Computed values

[r2SCAN+rVV10] TlAgPuTe3 in Cmcm, no. 63: first-neighbor distance r(Ag–Te) = 2.76 Å, first-neighbor distance r(Pu–Te) = 3.08 Å, first-neighbor distance r(Tl–Te) = 3.48 Å
[r2SCAN meta-GGA] Ta3W2Pd in P4/mmm, no. 123: first-neighbor distance r(Ta–W) = 2.74 Å, first-neighbor distance r(Ta–Pd) = 2.83 Å
[r2SCAN meta-GGA] La2Zn7Sn in P-4m2, no. 115: distance between nearest zinc atoms = 2.45 Å, first-neighbor distance r(Zn–Sn) = 2.68 Å, first-neighbor distance r(La–Zn) = 3.31 Å
[r2SCAN meta-GGA] V6Rh5Ir in C2/m, no. 12: first-neighbor distance r(V–Rh) = 2.47 Å, first-neighbor distance r(V–Ir) = 2.49 Å, distance between nearest vanadium atoms = 2.57 Å
[r2SCAN meta-GGA] Zr4Ni2Al5 in P2/m, no. 10: distance between nearest nickel atoms = 2.51 Å, first-neighbor distance r(Ni–Al) = 2.61 Å, first-neighbor distance r(Zr–Ni) = 2.62 Å, distance between nearest aluminum atoms = 2.69 Å
[r2SCAN meta-GGA] NaSrZnF6 in P312: first-neighbor distance r(Zn–F) = 1.94 Å, first-neighbor distance r(Na–F) = 2.23 Å, first-neighbor distance r(Sr–F) = 2.43 Å
[r2SCAN+U] Ba3CeMn2O9 in P-3m1: first-neighbor distance r(Mn–O) = 1.89 Å, first-neighbor distance r(Ce–O) = 2.21 Å, first-neighbor distance r(Ba–O) = 2.77 Å
[r2SCAN meta-GGA] Ba2Pd6PtSb in C2/m: first-neighbor distance r(Pd–Sb) = 2.59 Å, first-neighbor distance r(Pd–Pt) = 2.68 Å, first-neighbor distance r(Ba–Pd) = 3.27 Å
[r2SCAN meta-GGA] LaY3Co in Pm-3m, no. 221: first-neighbor distance r(Y–Co) = 2.67 Å, first-neighbor distance r(La–Y) = 3.78 Å
[r2SCAN meta-GGA] SrTiNbIr2 in I-4m2, no. 119: first-neighbor distance r(Nb–Ir) = 2.58 Å, first-neighbor distance r(Ti–Ir) = 2.58 Å, first-neighbor distance r(Sr–Ir) = 3.39 Å
[r2SCAN meta-GGA] CaSn2O2(PO4)2 in Fddd, no. 70: first-neighbor distance r(P–O) = 1.54 Å, first-neighbor distance r(Sn–O) = 1.91 Å, first-neighbor distance r(Ca–O) = 2.43 Å
[r2SCAN+U+rVV10] Ni(NO3)2·6H2O in P-1, no. 2: first-neighbor distance r(H–O) = 0.97 Å, first-neighbor distance r(N–O) = 1.24 Å, first-neighbor distance r(Ni–O) = 2.02 Å